## yttrium copper tin sulfide (YCuSnS3) [Cmcm]
r2SCAN results
electron effective mass along a: 0.47 m₀
electron effective mass along the b axis: 0.51 m₀
electron effective mass along [001]: 1.6 m₀

## monoclinic Na$_2$MnIn$_2$O$_6$ [C2/m]
r2SCAN+U results
electron effective mass along the b axis: 4.0 m₀
electron effective mass at 18° from the normal to the bc plane: 10 m₀
m$_e$* at 18° from c: 15 m₀

## rhombohedral Na$_6$OBr$_4$ [R$\bar{3}$c]
r2SCAN results
in-plane (ab) electron effective mass: 0.36 m₀
electron effective mass along [001]: 0.35 m₀

## C12H18N4O [P-1]
r2SCAN+rVV10 results
electron effective mass at 14° from the b axis: 2.0 m₀
m$_e$* at 17° from c: 8.7 m₀
electron effective mass at 11° from the normal to the bc plane: 12 m₀

## trigonal BaBiIO$_6$ [P312]
r2SCAN results
in-plane (ab) electron effective mass: 2.5 m₀
electron effective mass along [001]: 2.7 m₀

## monoclinic C$_{10}$H$_{22}$Br$_2$N$_2$ [C2/c]
r2SCAN+rVV10 results
electron effective mass at 14° from [101]: 1.2 m₀
electron effective mass at 14° from [10$\bar{1}$]: 1.4 m₀
electron effective mass along the b axis: 1.9 m₀

## sodium uranium sulfide (Na3US4) [P2/c]
r2SCAN results
electron effective mass along [001]: 32 m₀

## rhombohedral Ag$_4$Mn$_3$O$_8$ [R32]
r2SCAN+U results
in-plane (ab) electron effective mass: 1.1 m₀
electron effective mass along [001]: 0.99 m₀

## Gd(TeO3)Br [Pnma]
r2SCAN results
electron effective mass along the b axis: 1.2 m₀
electron effective mass along a: 20 m₀
electron effective mass along [001]: 28 m₀

## BaLuAgSe2S [Cmcm]
r2SCAN+rVV10 results
electron effective mass along a: 0.34 m₀
electron effective mass along the b axis: 0.78 m₀
electron effective mass along [001]: 0.94 m₀

## Li2AuPS4 [I-4]
r2SCAN results
in-plane (ab) electron effective mass: 0.97 m₀

## W2MoTe2Se4 [P-6m2]
r2SCAN+rVV10 results
in-plane (ab) electron effective mass: 0.34 m₀
electron effective mass along [001]: 6.6 m₀

## Sr3InRhO6 [R-3c]
r2SCAN results
in-plane (ab) electron effective mass: 0.50 m₀
electron effective mass along [001]: 0.39 m₀

## monoclinic CaLaGa$_3$O$_7$ [P2$_1$]
r2SCAN results
electron effective mass at 15° from the normal to the bc plane: 0.43 m₀
m$_e$* perpendicular to that axis: 0.42 m₀

## orthorhombic C$_{11}$H$_6$Li$_2$N$_6$O [Ima2]
r2SCAN+rVV10 results
electron effective mass along a: 2.2 m₀
electron effective mass along [001]: 20 m₀
electron effective mass along the b axis: 29 m₀

## orthorhombic SrLa$_2$Te$_4$ [Imma]
r2SCAN+rVV10 results
electron effective mass along the b axis: 0.33 m₀
electron effective mass along a: 0.33 m₀
electron effective mass along [001]: 1.7 m₀